Simulation summary

formula  symmetry  theory  remark  total magnetic moment [μB per formula unit]
B2 RhIn  -  r2SCAN+rVV10  -  0.00
CeVO4  I41/amd, No. 141  PBE+U  -  1.00
LuSF  P4/nmm, No. 129  DFT (PBE)  -  0.00
Sr3Si9B36C  R3m, No. 160  DFT (r2SCAN)  -  0.00
Cs24Cr7MoO28  P1  hybrid DFT (HSE06)  the magnetic order is undecided  0.00
Rb4Ni3PtF12  P4/mmm, No. 123  r2SCAN+U  -  0.00
Hg4ZrCl5  Cmmm  r2SCAN+D4  -  0.00
Sc5Os4In  P4/m  DFT (r2SCAN)  -  0.00
Co3MnFeSe4  P-42m, No. 111  DFT (r2SCAN)  -  6.00
Bi2As2Se3  R-3m, No. 166  r2SCAN+D4  -  0.00
SrRuNiO6  P312, No. 149  hybrid DFT (HSE06)  -  2.00
rock-salt InN  Fm-3m  hybrid DFT (HSE06)  -  0.00